Compound	Space group	Functional	Cell volume [Å³]	Number of formula units Z
NaVOBr3Cl	P1, no. 1	rVV10	167.0	1